Computed values

CaAgScS3 (calcium silver scandium sulfide) in P21/m, missing scandium atom (VSc), under the most favorable growth conditions for the defect by r2SCAN with HSE06 band edges (remark: further charges may be stable) → formation energy with the Fermi level at midgap -0.51 eV
double perovskite Sr2DyNbO6, missing oxygen atom (VO), 4e site, x = 0.18, y = 0.02, z = 0.27, in the growth limit that most favours the defect by r2SCAN with HSE06 band edges (remark: further charges may be stable) → formation energy with the Fermi level at midgap -1.15 eV
Y3Au3Sb4 (yttrium gold antimonide) in I-43d, gold-site barium (BaAu), under the most favorable growth conditions for the defect by r2SCAN with HSE06 band edges (remark: further charges may be stable) → formation energy with the Fermi level at midgap 6.30 eV
h-BN, boron-site potassium (KB), under the most favorable growth conditions for the defect by r2SCAN+rVV10 with HSE06 band edges → formation energy with the Fermi level at midgap 6.61 eV
YScSe3 (yttrium scandium selenide) in C2/m, selenium-site bromine (BrSe), Wyckoff 4i, x = 0.25, y = 0, z = 0.74, growth conditions giving the defect its lowest formation energy by r2SCAN+rVV10 with HSE06 band edges → formation energy with the Fermi level at midgap -0.35 eV
TbSF in P4/nmm, interstitial hydrogen (H_i), under the most favorable growth conditions for the defect by r2SCAN with HSE06 band edges → formation energy with the Fermi level at midgap 1.34 eV
Bi14O16(SeO4)5 in C2, interstitial lithium (Li_i), host decomposition products as atomic reservoirs by r2SCAN with HSE06 band edges (remark: further charges may be stable) → formation energy with the Fermi level at midgap 1.54 eV
InAlSb2 (indium aluminum antimonide) in P-4m2, aluminum-site silicon (SiAl), under the most favorable growth conditions for the defect by r2SCAN+rVV10 with HSE06 band edges → formation energy with the Fermi level at midgap 0.93 eV
Cu2MgSiSe2S2 in Fmm2, sulfur-on-selenium antisite (SSe), under the most favorable growth conditions for the defect by r2SCAN with HSE06 band edges → formation energy with the Fermi level at midgap -0.03 eV
Cu2HfTe2S in C2/m, Te vacancy, site 4i at 0.07 0 0.79, in the growth that favours it most by r2SCAN with HSE06 band edges (remark: further charges may be stable) → formation energy with the Fermi level at midgap 3.17 eV
CaZn3O4 (calcium zinc oxide) in Cm, missing zinc atom (VZn), Wyckoff 2a (0.24, 0, 0.89), at the chemical potential limit that most favors the defect by r2SCAN with HSE06 band edges (remark: further charges may be stable) → formation energy with the Fermi level at midgap 3.14 eV
Ba2WO3F4 in Cc, oxygen-site nitrogen (NO), Wyckoff 4a (0.37, 0.06, 0.79), at the chemical potential limit that most favors the defect by r2SCAN with HSE06 band edges (remark: further charges may be stable) → formation energy with the Fermi level at midgap 2.43 eV